DFT results

When Sn3Pb2SeTe4 [C2/m] is calculated with DFT-PBEsol, the volume of the conventional unit cell (Z = 2) is 619.4 Å³ and the volume per atom is 30.97 Å³.
We ran DFT (r2SCAN) on Sc2AlN3 [Pmn21] and found that its volume of the conventional unit cell is 530.9 Å³ and its number of atoms in the cell is 48.